DFT results

Within r²SCAN, the (132) surface of Sr13Rh2 (space group P-1) (ending in Sr (out of Sr9Rh2) over 2 Sr, Sr8Rh2 (out of Sr9Rh2) and 2 Sr) is found to have a surface energy per unit area of 0.46 J m-2.
Within r2SCAN+D4, the (10-2) surface of PtC8S4F12 (space group P21/c) is found to have a surface energy per unit area of 0.08 J m-2.
The (110) surface of Nb2CrRu (space group P4/mmm) (6.6 Å film) was studied in GGA-PBEsol, where its surface energy per unit area equals 2.90 J m-2.
Within r²SCAN, the (150) surface of Ca2AuN (space group Cmcm) (remark: perhaps lowered by a distortion) is found to have a surface energy per unit area of 0.69 J m-2.
Within r²SCAN, the (100) surface of Ca2TiO4 (space group I4/mmm) (ending in Ca2TiO4 over Ca2TiO4) is found to have a surface energy per unit area of 1.06 J m-2.
The (10-11) surface of NiCuAs2 (space group P-3m1) (no spin) was studied in r²SCAN (remark: perhaps lowered by a distortion), where its surface energy per unit area equals 0.80 J m-2.
The (211) surface of G-phase Zr6Pd16Si7 was studied in r²SCAN, where its surface energy per unit area equals 1.81 J m-2.
Within r²SCAN, the (10-10) surface of Hf5Ge3C (space group P63/mcm) is found to have a surface energy per unit area of 1.81 J m-2.
Within r2SCAN+rVV10, the (10-17) surface of TlLaTe2 (space group R-3m) is found to have a surface energy per unit area of 0.41 J m-2.
The (001) surface of Na7Sr8Mn8SnH48 (space group Cm) was studied in r²SCAN (remark: may be polar), where its surface energy per unit area equals 0.38 J m-2.
Within r2SCAN+rVV10, the (22-1) surface of Cd5P2I4 (space group Cm) is found to have a surface energy per unit area of 0.37 J m-2.
The (010) surface of orthorhombic KNbO3 (a half layer of O termination above KNbO) was studied in r²SCAN, where its surface energy per unit area equals 0.98 J m-2.